Computed values

Ga2 Na8 O7 [P21/c], Na(i) defect by DD-RSH-CAM => transition level above valence band (+1/0) 6.23 eV, transition level below conduction band (+1/0) 0.07 eV
an amorphous solid of 6.6% La2O3, 3.5% Nb2O5, 19.4% B2O3, 8.1% SiO2, 62.4% MgO by moles by r2SCAN+rVV10 (remark: a learned potential made the glass) => mean Born charge (B) 2.12 e, mean Born charge (La) 3.99 e, mean Born charge (Mg) 2.07 e, mean Born charge (Nb) 4.67 e, mean Born charge (O) -1.85 e, mean Born charge (Si) 3.07 e
Cl1 H1 Hf1 Te1 [R3m] by r2SCAN+rVV10 => distance to the next valence band 0.04 eV
Ti2TaV2B6 [Cmmm] by r2SCAN => states at Fermi level with spin-orbit coupling 0.24 per eV per atom, cohesive energy with spin-orbit coupling 6.66 eV/atom
Be1 Hg1 Te2 [I-42d], electrons as charge carriers by HSE06 + spin-orbit coupling => highest power factor over relaxation time (300 K) 16 ×10¹⁰ W/(m K² s), highest power factor over relaxation time (600 K) 46 ×10¹⁰ W/(m K² s), highest power factor over relaxation time (900 K) 76 ×10¹⁰ W/(m K² s)
chalcopyrite AgInS2, F(S) defect by HSE06 => transition level above valence band (+1/0) 1.51 eV, transition level below conduction band (+1/0) 0.02 eV
Co1 Ir1 Rb1 S3 [P21/m] by r2SCAN shifted to the HSE06 gap => refractive index at 589 nm (at 23° from a) 2.40, refractive index at 589 nm (at 37° from b) 3.15, refractive index at 589 nm (at 53° from b) 3.62
zinc-blende ZnTe by r2SCAN0 (remark: of the electrons alone, at long wavelengths) => refractive index 2.63, birefringence 0.000 [expt.: refractive index 2.99 (cubic, at 633 nm)]
Ag1 Se2 Tm1 [P212121], V(Tm) defect, under the most favorable growth conditions for the defect by r2SCAN with HSE06 band edges (remark: further charges may be stable) => formation energy with Fermi level at valence band top (charge +1) 2.36 eV, formation energy with Fermi level at valence band top (charge -1) 2.43 eV, formation energy with Fermi level at valence band top (charge -3) 2.76 eV
C22H8F8I4 [P-1] by r2SCAN+rVV10 => electrons per atom (filled shells, F 2p) 5.2, band centre from the valence band top (filled shells, F 2p) -6.60 eV
C1 Se2 Ta2 [R-3m] by r2SCAN+rVV10 => unscreened plasma energy of free electrons 3.29 eV, least unscreened plasma energy over polarisations 1.14 eV, lowest plasmon 21.96 eV, sunlight absorbed by an opaque piece 52 %, daylight through a 10 nm film 48 %, width of hyperbolic range 0.24 eV
F1 Lu1 S1 [R-3m] by r2SCAN + spin-orbit coupling => valence spin splitting 0.00 meV, valence spin splitting coefficient α 0.00 eV Å, conduction spin splitting 0.00 meV, conduction spin splitting coefficient α 0.00 eV Å
Cu3 Sb1 Te4 (100) [I-42m], 15.1 Å thick layer by LDA => density of states within about 0.2 eV of the Fermi level 0.552 states/eV per atom
F6 Ni3 O6 Sb4 [I-43m] by r2SCAN+U => largest spin moment within a sphere 1.73 μB
Ag1 F6 Na2 [P21/c] by r2SCAN => electron mass (at 4° from the normal to the ab plane) 19 m_e
As4 Mg1 Pt3 Sr2 [P-4m2] by r2SCAN => field gradient Vzz (Sr) -1.12 ×10²¹ V/m², field gradient's asymmetry (Sr) 0.91, quadrupole coupling size (Sr) 8.28 MHz, highest NQR line (Sr) 1.28 MHz, field gradient Vzz (Mg) -0.06 ×10²¹ V/m², field gradient's asymmetry (Mg) 0.00
Al1 Cd1 Cs1 P2 [C2/m] by r2SCAN => formation energy -0.5 eV per atom
HfPt2 [I4/mmm] by SevenNet-0 (machine-learned potential) => bulk modulus 188 GPa
Ir1 Sr4 Zn1 [C2/c], Ir-193 Mossbauer data by r2SCAN => isomer shift against Ir metal (Ir) 1.78 mm/s
Pr3SbO7 [Cmcm] by HSE06 with spin-orbit coupling where it matters, at 300 K (remark: without spin-orbit coupling) => density-of-states mass of the electrons in HSE06 0.52 mₑ
As1 Mg2 Mn1 O6 [P1] by r2SCAN+U => Neel temperature 21 K, mean field temperature 31 K, Curie Weiss temperature -14 K, magnon bandwidth 5.0 meV, fastest magnon speed 2.1 km/s, slowest magnon speed 0.64 km/s
Au1 Cl1 Cs4 I2 [P2/m] by r2SCAN+rVV10 => energy above hull 66 meV/atom, cohesive energy 2.89 eV/atom, density 4.27 g/cm³, formation energy with spin-orbit coupling -1.478 eV/atom
Ir2CuAl8 [Immm] by r2SCAN => resistivity times mean free path along worst axis 45.8 ×10⁻¹⁶ Ω m²
zircon-type ScPO4 [I41/amd] by r2SCAN => depth of the self-trapped hole's level 1.37 eV, hole self-trapping energy 0.40 eV